Simulation summary

Q: What does DFT-PBEsol give for LuSb2O4Cl (P4/mmm) (+2.4% biaxial strain in the (100) plane, other dimensions held)?
A: The lowest zone-center optical phonon frequency (negative if imaginary) is 61.35 cm-1, the mean high-frequency relative permittivity is 6.108 and the orientationally averaged refractive index in the long-wavelength limit is 2.471.

Q: What does AM05 give for chalcopyrite copper gallium telluride?
A: The ΔE_f is -0.25 eV/atom.
Experiment gives CuGaTe2 (I-42d) a formation enthalpy of -168.2 kJ/mol.

Q: What does DFT-HSE06 give for triclinic BLaN2(1-10) (#2) (outermost layer N, subsurface B2N, from the bulk band edges)?
A: The conduction band minimum below the vacuum level is 1.52 eV.

Task: estimate the r²SCAN + SOC result for orthorhombic BiO2 (bismuth dioxide) (#52).
Answer: magnitude of the valence-band spin splitting 0.00 meV, valence-band spin-splitting coefficient α 0.00 eV Å, CB spin splitting 0.00 meV and spin-splitting coefficient α_CB 0.00 eV Å

Task: estimate the r²SCAN+U result for monoclinic Ag2BaF6Ni (#14).
Answer: cell volume per atom 15.3 Å³/atom

Task: estimate the MACE-MPA-0 (machine-learned potential) result for orthorhombic Al2CaSe4 (#66).
Answer: lowest zone-center optical phonon frequency (negative if imaginary) 30.19 cm-1

Task: estimate the DFT-r2SCAN result for MgPdAu2 (I-4m2).
Answer: mean Bader charge on magnesium atoms 1.64 e, mean Bader charge on palladium atoms -0.39 e and mean Bader charge on gold atoms -0.62 e

Q: What does r²SCAN+rVV10 with HSE06 band edges give for Te on I's site in Tc3Se4I (P21/c)?
A: The 0–0 transition energy for hole capture starting from charge state -1 is 1.05 eV, the lattice relaxation energy for hole capture by the -1 charge state is 0.02 eV, the luminescence peak if a centre of charge -1 captures a hole radiatively is 1.03 eV and the free-to-bound emission linewidth at room temperature (hole capture in charge state -1) is 0.08 eV.

Q: What does r²SCAN+rVV10 give for MgMnTe2 (R3m)?
A: The cell volume per atom is 32.2 Å³/atom.

Task: estimate the DFT-r2SCAN result for tetragonal AlMgSr2 (#123).
Answer: Fermi-level DOS projected onto Sr 4d orbitals (per eV per Sr atom) 0.68 and Fermi-level DOS projected onto Al 3p orbitals (per eV per Al atom) 0.82

Q: What does DFT-r2SCAN give for wolframite-type magnesium tungstate?
A: The position of the strongest Raman peak is 921 cm-1, the percentage contribution of the strongest mode to the total integrated Raman intensity is 35, the absolute Raman scattering efficiency of the strongest line is 410 ×10⁻⁹ per cm per sr, the sum of the scattering efficiencies of all Raman lines is 1200 ×10⁻⁹ per cm per sr and the average high-frequency dielectric constant ε_∞ is 4.10.

Task: estimate the r²SCAN shifted to the HSE06 gap result for orthorhombic LaN3Np (#62).
Answer: long-wavelength refractive index 3.07, electronic contribution to the dielectric constant 9.40, 589 nm refractive index 3.51, long-wavelength Δn 0.109, birefringence at 589 nm 0.148 and optical absorption edge at 1 μm⁻¹ (direct transitions only) 2.27 eV

Q: What does r²SCAN shifted to the HSE06 gap give for tetragonal Bi2FePtZr2 (#122)?
A: The n(E ⊥ c) at 589 nm is 6.56 and the index of refraction along c at a wavelength of 589 nm is 5.94.

Q: What does DFT-r2SCAN give for monoclinic Ag3Ga2Sr (#12)?
A: The ω_p is 4.46 eV, the root mean square (RMS) electron velocity on the Fermi surface is 6.11 ×10⁵ m/s, the product of electrical resistivity ρ and carrier mean free path λ is 16.3 ×10⁻¹⁶ Ω m², the minimum plasma energy ħω_p is 3.82 eV, the highest plasma frequency ω_p in any direction is 5.10 eV and the resistivity scaling figure of merit ρλ for the best axis is 13.2 ×10⁻¹⁶ Ω m².

Task: estimate the DFT (LDA) result for monoclinic Be2S3TeZn2 (#6) (remark: doubtful: it includes the strain energy of another functional's geometry).
Answer: mixing energy relative to BeZnTe2 and BeZnS2 in the Pmn21 structure 45.41 meV atom⁻¹

Task: estimate the DFT-r2SCAN result for tetragonal CaPt2Zn9 (#141).
Answer: real dielectric function ε_1(633 nm) -13 and imaginary part of the dielectric function at 633 nm 19

Q: What does DFT-r2SCAN give for Mn3Co4Ge (I4/mmm)?
A: The D_calc is 8.29 g cm⁻³ and the cohesive energy E_c is 4.21 eV/atom.

Task: estimate the DFT-r2SCAN result for tetragonal InPd9Sb2 (#123).
Answer: Fermi-level DOS projected onto Pd 4d orbitals (per eV per Pd atom) 0.24, Fermi-level DOS projected onto In 5s orbitals (per eV per In atom) 0.027, Fermi-level DOS projected onto In 5p orbitals (per eV per In atom) 0.15, Fermi-level DOS projected onto Sb 5s orbitals (per eV per Sb atom) 0.029 and Fermi-level DOS projected onto Sb 5p orbitals (per eV per Sb atom) 0.50

Task: estimate the DFT-r2SCAN result for tetragonal NbTa2W (#123).
Answer: imaginary dielectric function ε_2 (interband only) at 3 eV 18 and imaginary dielectric function ε_2 (interband only) at 5 eV 23

Q: What does DFT-r2SCAN give for Li7Cu (Cmmm)?
A: The cell volume per atom is 18.2 Å³/atom.

Task: estimate the HSE06 + SOC result for p-type carriers in orthorhombic CdPSbSn (#24).
Answer: highest power factor normalised by the relaxation time at room temperature 4.7 ×10¹⁰ W/(m K² s), highest power factor normalised by the relaxation time at 600 K 18 ×10¹⁰ W/(m K² s) and highest power factor normalised by the relaxation time at 900 K 39 ×10¹⁰ W/(m K² s)

Task: estimate the SevenNet-l3i5 (machine-learned potential) result for tetragonal LiGaCl4 (lithium tetrachlorogallate) (#82) (1 GPa).
Answer: cell volume per atom 25.9 Å³/atom

Q: What does DFT-r2SCAN give for tetragonal AsGeIr2Sr (#107)?
A: The ΔE_f is -0.70 eV/atom.

Q: What does r²SCAN+rVV10 give for amorphous Si51B34Ge15 oxide (remark: a learned potential made the glass; the cells have voids)?
A: The harmonic vibrational heat capacity per unit mass at 100 K is 0.270 J g⁻¹ K⁻¹, the harmonic vibrational heat capacity per unit mass at 150 K is 0.405 J g⁻¹ K⁻¹, the harmonic vibrational heat capacity per unit mass at 200 K is 0.520 J g⁻¹ K⁻¹, the harmonic vibrational heat capacity per unit mass at 250 K is 0.618 J g⁻¹ K⁻¹, the harmonic vibrational heat capacity per unit mass at room temperature is 0.703 J g⁻¹ K⁻¹ and the harmonic vibrational heat capacity per unit mass at 400 K is 0.835 J g⁻¹ K⁻¹.